Formula & Space group & Theory & Result \\
\hline
Ti$_6$Al$_2$C & Fm-3m & PBEsol & conventional cell volume (Z = 4) 543.7 Å³ \\
Fe$_9$Sn & C2/m & r2SCAN & unit cell volume 502.0 Å³; number of atoms in the cell 40; volume per atom 12.55 Å³ \\
NaAlSi & P4/nmm & MACE-MPA-0 (machine-learned potential) & cell volume V 122.4 Å³; number of formula units Z 2 \\
BaMgS$_2$ & Pnma & PBEsol & volume of the conventional unit cell 405.3 Å³; number of formula units Z 4 \\
CdZn$_3$S$_2$Te$_2$ & R3m & PBEsol & conventional cell volume (hexagonal axes, 24 atoms) 593.2 Å³; volume per atom 24.72 Å³ \\
CaPbHf$_2$O$_6$ & P4/mmm & SevenNet-l3i5 (machine-learned potential) & volume of the conventional unit cell 140.9 Å³; number of atoms in the cell 10 \\
Zn$_6$GeO$_8$ & Fm-3m & r2SCAN & cell volume V 612.9 Å³; number of atoms in the cell 60; volume per atom 10.21 Å³ \\
KNbSe$_3$ & Pm-3m & HSE06 & unit cell volume 130.6 Å³; number of atoms in the cell 5 \\